Simulation summary

r2SCAN with HSE06 band edges gives Ca_Li in Li4CaB2O6 (Pnnm, no. 58) (at (x, y, z) = (0.17, 0.45, 0), Wyckoff 4g) an E_ZPL (hole capture, initial charge 0) of 5.64 eV, a Franck–Condon shift for hole capture at charge 0 of 1.72 eV, a ⟨ħω⟩ (h⁺ capture, initial q = 0) of 95 meV, a S (Huang–Rhys, lower bound) for h⁺ capture at q = 0 of 18.2, a classical activation energy for non-radiative capture of a hole by the defect with charge 0 of 2.23 eV and a peak photon energy emitted if hole capture by the 0 charge state is radiative of 3.92 eV.
r2SCAN with HSE06 band edges gives Mg_Y in Y2Ba3O6 (I4/mmm, no. 139) a ZPL of the conduction-band-to-defect transition (initial charge state 0) of 3.08 eV, an E_rel (e⁻ capture at q = 0) of 1.10 eV, a mean phonon energy Eph for capture of an electron by the 0 charge state of 46 meV, a lower bound on the Huang–Rhys factor S for electron capture in charge state 0 of 23.7, a classical barrier for nonradiative electron capture in the 0 charge state of 0.89 eV and an emission peak energy for radiative electron capture in charge state 0 of 1.98 eV.
r2SCAN+rVV10 with HSE06 band edges predicts that Ni_In in In2SrS4 (Fddd, no. 70) (32h site at (0.09, 0, 0.95)) (remark: further charges may be stable) has a ZPL of the conduction-band-to-defect transition (initial charge state 0) of 1.84 eV, an E_rel (e⁻ capture at q = 0) of 0.46 eV, a mean phonon energy Eph for capture of an electron by the 0 charge state of 31 meV, a lower bound on the Huang–Rhys factor S for electron capture in charge state 0 of 15.1, a classical barrier for nonradiative electron capture in the 0 charge state of 1.03 eV and an emission peak energy for radiative electron capture in charge state 0 of 1.38 eV.
r2SCAN+rVV10 with HSE06 band edges predicts that Ga vacancy in InGaS3 (Cmc21) (remark: further charges may be stable) has a ZPL of the conduction-band-to-defect transition (initial charge state 0) of 1.47 eV, an E_rel (e⁻ capture at q = 0) of 0.43 eV, a mean phonon energy Eph for capture of an electron by the 0 charge state of 29 meV, a lower bound on the Huang–Rhys factor S for electron capture in charge state 0 of 14.5 and an emission peak energy for radiative electron capture in charge state 0 of 1.04 eV.
r2SCAN with HSE06 band edges predicts that F_S in spinel Al2ZnS4 (remark: further charges may be stable) has an E_ZPL (hole capture, initial charge -1) of 3.22 eV, a Franck–Condon shift for hole capture at charge -1 of 1.44 eV, a ⟨ħω⟩ (h⁺ capture, initial q = -1) of 23 meV, a S (Huang–Rhys, lower bound) for h⁺ capture at q = -1 of 62.3, a classical activation energy for non-radiative capture of a hole by the defect with charge -1 of 0.55 eV and a peak photon energy emitted if hole capture by the -1 charge state is radiative of 1.78 eV.
r2SCAN with HSE06 band edges gives N_Al in Al2GaN3 (Cc, no. 9) (crystallographic site 4a located at 0.5, 0.08, 0.5) (remark: further charges may be stable) an E_ZPL (hole capture, initial charge -1) of 2.45 eV, a Franck–Condon shift for hole capture at charge -1 of 0.36 eV, a peak photon energy emitted if hole capture by the -1 charge state is radiative of 2.09 eV and a PL FWHM (300 K, hole capture, initial charge -1) of 0.49 eV.
r2SCAN+rVV10 with HSE06 band edges predicts that V_S in bulk Janus 3R-MoSeS has an E_ZPL (hole capture, initial charge -1) of 0.88 eV, a Franck–Condon shift for hole capture at charge -1 of 0.07 eV, a peak photon energy emitted if hole capture by the -1 charge state is radiative of 0.82 eV and a PL FWHM (300 K, hole capture, initial charge -1) of 0.14 eV.
r2SCAN with HSE06 band edges predicts that C_O in Cd3As2O8 (P2_1/c, no. 14) (4e site (0.12, 0.56, 0.11)) (remark: further charges may be stable) has a ZPL of the conduction-band-to-defect transition (initial charge state +3) of 1.82 eV, an E_rel (e⁻ capture at q = +3) of 1.31 eV, a mean phonon energy Eph for capture of an electron by the +3 charge state of 62 meV, a lower bound on the Huang–Rhys factor S for electron capture in charge state +3 of 21.1 and a classical barrier for nonradiative electron capture in the +3 charge state of 0.05 eV.
r2SCAN with HSE06 band edges predicts that Sb_Ge in CdCu2GeTe2S2 (C2, no. 5) has an E_ZPL (hole capture, initial charge 0) of 0.58 eV, a Franck–Condon shift for hole capture at charge 0 of 0.15 eV, a ⟨ħω⟩ (h⁺ capture, initial q = 0) of 15 meV, a S (Huang–Rhys, lower bound) for h⁺ capture at q = 0 of 10.4, a classical activation energy for non-radiative capture of a hole by the defect with charge 0 of 0.31 eV and a peak photon energy emitted if hole capture by the 0 charge state is radiative of 0.43 eV.
r2SCAN with HSE06 band edges predicts that F_S in Ga4CdP4S (R3m, no. 160) (remark: further charges may be stable) has a ZPL of the conduction-band-to-defect transition (initial charge state 0) of 1.20 eV, an E_rel (e⁻ capture at q = 0) of 0.42 eV, a mean phonon energy Eph for capture of an electron by the 0 charge state of 25 meV, a lower bound on the Huang–Rhys factor S for electron capture in charge state 0 of 16.6, a classical barrier for nonradiative electron capture in the 0 charge state of 0.37 eV and an emission peak energy for radiative electron capture in charge state 0 of 0.79 eV.
DFT-HSE06 predicts that Eu_Ba in tetragonal TiBaO3 (remark: By its imaginary polar vibration the perfect crystal would distort at 0 K, and these numbers are for the undistorted form) has an E_ZPL (hole capture, initial charge 0) of 2.37 eV, a Franck–Condon shift for hole capture at charge 0 of 0.98 eV, a ⟨ħω⟩ (h⁺ capture, initial q = 0) of 49 meV, a S (Huang–Rhys, lower bound) for h⁺ capture at q = 0 of 20.2, a classical activation energy for non-radiative capture of a hole by the defect with charge 0 of 0.49 eV and a peak photon energy emitted if hole capture by the 0 charge state is radiative of 1.39 eV.
r2SCAN with HSE06 band edges gives interstitial Hf in Hf2ON2 (P1) (remark: further charges may be stable) an E_ZPL (hole capture, initial charge +3) of 1.66 eV, a Franck–Condon shift for hole capture at charge +3 of 0.60 eV, a ⟨ħω⟩ (h⁺ capture, initial q = +3) of 57 meV, a S (Huang–Rhys, lower bound) for h⁺ capture at q = +3 of 10.5, a classical activation energy for non-radiative capture of a hole by the defect with charge +3 of 0.48 eV and a peak photon energy emitted if hole capture by the +3 charge state is radiative of 1.07 eV.